First-principles data

| formula | symmetry | system | method | remark | result |
|---|---|---|---|---|---|
| hexagonal Sb2Te | P-3m1 | dilute Ge solute | r2SCAN+rVV10 | it replaces Sb | solution energy E<sub>sol</sub> at solute saturation -0.11 eV; solute misfit volume -10.1 Å³ per solute atom |
| HfCo6Si4 | P-6m2 | - | r2SCAN | - | Bader partial charge averaged over Hf sites 1.81 e; Bader partial charge averaged over Co sites -0.48 e; Bader partial charge averaged over Si sites 0.27 e |
| Sr2InOsO6 | P21/c | (010) surface, ending in O over O | r2SCAN | - | surface energy per unit area 1.31 J/m2 |
| V6GaSb | Pm-3 | on the lattice of V6SnSb | LDA | - | near-Fermi-level density of states (DOS, window half-width ≈ 0.2 eV) 1.718 states/eV per atom |